Computed values

At the AM05 level, CoNi6Sb [P4/mmm, tetragonal] (remark: other calculations of this phase find no net moment) shows a total magnetic moment per formula unit of 4.15 μB.

According to HISS, Fe4ZnGa [C2/m] has a magnetic moment per formula unit of 10.66 μB.

According to r²SCAN+rVV10, Cs2BrCl [R-3m, rhombohedral] has a total magnetization of 0.00 μB per formula unit.

According to r2SCAN meta-GGA, AgCoF5 [C2/c, monoclinic] has a magnetic moment of 0.00 μB per formula unit.

At the HSE06+D3(BJ) level, VOCl (vanadium oxymonochloride) [Pmmn, orthorhombic] (remark: other calculations of this phase find no net moment) shows a net moment of 2.00 μB/formula unit.

According to r2SCAN meta-GGA, Lu2In3 [P4/m] has a magnetic moment of 0.00 μB/formula unit.

According to GGA-PBEsol, MnO (manganous oxide) [Cm, monoclinic] has a total spin moment per formula unit of 0.00 μB.

According to HSE06 hybrid DFT, Sr3Ga2P4 [C2/c, monoclinic] has a total magnetic moment of 0.00 μB per formula unit.

At the r2SCAN meta-GGA level, PdFe [R-3m, rhombohedral] shows a net moment per formula unit of 3.28 μB.

According to r²SCAN+rVV10, monoclinic Ga2S3 [Cc] has a magnetic moment of 0.00 μB per formula unit.

At the LAK level, Sc2NbN3 [I4/mmm, tetragonal] shows a total magnetic moment of 0.00 μB per formula unit.

At the r2SCAN meta-GGA level, LiGaS2 (lithium gallium disulfide) [I-42d, tetragonal] shows a total magnetic moment per formula unit of 0.00 μB.

According to r2SCAN meta-GGA, Al2VO5 [C2/c, monoclinic] has a magnetic moment per formula unit of 0.00 μB.

According to GGA-PBEsol, Yb3GdCu8 [P-4m2, tetragonal] (remark: 4f moments left out; another spin order may be lower) has a total magnetic moment of 7.23 μB per formula unit.

At the GGA-PBE level, LuHfCr7 [R-3m, rhombohedral] shows a magnetic moment of 0.00 μB/formula unit.

At the r2SCAN meta-GGA level, RbDy2AlO5 [R32, rhombohedral] (remark: 4f moments left out) shows a net moment per formula unit of 0.00 μB.